| Formula | Symmetry | Method | Result |
|---|---|---|---|
| Co₂GaGe | No. 123 | r²SCAN | Ge 4s PDOS per atom integrated over occupied states 1.3; normalized first moment of the occupied Ge 4s projected density of states about EF -9.95 eV; Ge 4p PDOS per atom integrated over occupied states 2.9; normalized first moment of the occupied Ge 4p projected density of states about EF -5.06 eV |
| Au3Ge2Sb2 | P-1 | r²SCAN | Au 5d PDOS per atom integrated over occupied states 9.6; normalized first moment of the occupied Au 5d projected density of states about EF -4.96 eV; Ge 4s PDOS per atom integrated over occupied states 1.8; normalized first moment of the occupied Ge 4s projected density of states about EF -8.14 eV; Ge 4p PDOS per atom integrated over occupied states 2.6; normalized first moment of the occupied Ge 4p projected density of states about EF -3.66 eV |
| CeCoC₂ | No. 9 | r²SCAN | Ce 5d PDOS per atom integrated over occupied states 2.1; normalized first moment of the occupied Ce 5d projected density of states about EF -3.80 eV; Ce 4f PDOS per atom integrated over occupied states 1.1; normalized first moment of the occupied Ce 4f projected density of states about EF -0.64 eV; Co 3d PDOS per atom integrated over occupied states 7.8; normalized first moment of the occupied Co 3d projected density of states about EF -1.99 eV |
| Cs₂Bi₂US₆ | No. 12 | r2SCAN+rVV10 | U 5f PDOS per atom integrated over occupied states 2.9; occupied U 5f band center relative to the valence band maximum -0.70 eV; S 3p PDOS per atom integrated over occupied states 4.7; occupied S 3p band center relative to the valence band maximum -2.71 eV |
| Ni₃Sn | No. 59 | r²SCAN | Ni 3d PDOS per atom integrated over occupied states 8.9; normalized first moment of the occupied Ni 3d projected density of states about EF -1.78 eV; Sn 5s PDOS per atom integrated over occupied states 1.4; normalized first moment of the occupied Sn 5s projected density of states about EF -8.78 eV; Sn 5p PDOS per atom integrated over occupied states 3.1; normalized first moment of the occupied Sn 5p projected density of states about EF -4.42 eV |
| Y₇OsBr₁₂ | No. 148 | r2SCAN+rVV10 | Y 4d PDOS per atom integrated over occupied states 1.8; normalized first moment of the occupied Y 4d projected density of states about EF -3.38 eV; Os 5d PDOS per atom integrated over occupied states 7.0; normalized first moment of the occupied Os 5d projected density of states about EF -2.39 eV; Br 4p PDOS per atom integrated over occupied states 5.4; normalized first moment of the occupied Br 4p projected density of states about EF -5.45 eV |
| LaPtIn₄ | No. 63 | r²SCAN | In 5s PDOS per atom integrated over occupied states 1.1; normalized first moment of the occupied In 5s projected density of states about EF -5.73 eV; In 5p PDOS per atom integrated over occupied states 2.0; normalized first moment of the occupied In 5p projected density of states about EF -3.23 eV |
| Pd₃Au₂Sn | No. 65 | r²SCAN | Pd 4d PDOS per atom integrated over occupied states 9.4; normalized first moment of the occupied Pd 4d projected density of states about EF -2.93 eV; Au 5d PDOS per atom integrated over occupied states 9.7; normalized first moment of the occupied Au 5d projected density of states about EF -4.24 eV; Sn 5s PDOS per atom integrated over occupied states 1.4; normalized first moment of the occupied Sn 5s projected density of states about EF -8.37 eV |
| Hf2Zr3TiN6 | C2/m | r²SCAN | N 2p PDOS per atom integrated over occupied states 4.2; normalized first moment of the occupied N 2p projected density of states about EF -5.50 eV |
| Hf₄C₂BiS | No. 187 | r²SCAN | Bi 6p PDOS per atom integrated over occupied states 3.4; normalized first moment of the occupied Bi 6p projected density of states about EF -3.84 eV; S 3p PDOS per atom integrated over occupied states 4.6; normalized first moment of the occupied S 3p projected density of states about EF -5.61 eV |
| Y4Ni3Ge8 | Pmm2 | r²SCAN | Ge 4p PDOS per atom integrated over occupied states 2.9; normalized first moment of the occupied Ge 4p projected density of states about EF -3.44 eV |
| BaAg₂SiTe₃S | No. 8 | r2SCAN+rVV10 | Ag 4d PDOS per atom integrated over occupied states 9.9; occupied Ag 4d band center relative to the valence band maximum -4.30 eV; Ba 5p PDOS per atom integrated over occupied states 6.0; occupied Ba 5p band center relative to the valence band maximum -13.94 eV; Si 3p PDOS per atom integrated over occupied states 2.4; Te 5s PDOS per atom integrated over occupied states 1.8 |
| Sc₅GaSb₃ | No. 62 | r²SCAN | Sb 5s PDOS per atom integrated over occupied states 1.6; normalized first moment of the occupied Sb 5s projected density of states about EF -10.01 eV; Sb 5p PDOS per atom integrated over occupied states 4.0; normalized first moment of the occupied Sb 5p projected density of states about EF -3.19 eV |
| Mg₂RhAg₂ | No. 65 | r²SCAN | Rh 4d PDOS per atom integrated over occupied states 8.9; normalized first moment of the occupied Rh 4d projected density of states about EF -2.08 eV; Ag 4d PDOS per atom integrated over occupied states 9.9; normalized first moment of the occupied Ag 4d projected density of states about EF -4.99 eV |
| SrLa₈Co₄ | No. 87 | r²SCAN | La 5d PDOS per atom integrated over occupied states 2.3; normalized first moment of the occupied La 5d projected density of states about EF -1.59 eV; La 4f PDOS per atom integrated over occupied states 0.2; normalized first moment of the occupied La 4f projected density of states about EF -1.41 eV; Co 3d PDOS per atom integrated over occupied states 8.0; normalized first moment of the occupied Co 3d projected density of states about EF -1.67 eV |
| C12H19Cl3N2O | P1 | r2SCAN+rVV10 | N 2p PDOS per atom integrated over occupied states 3.8; occupied N 2p band center relative to the valence band maximum -6.60 eV; Cl 3p PDOS per atom integrated over occupied states 5.3; occupied Cl 3p band center relative to the valence band maximum -2.52 eV |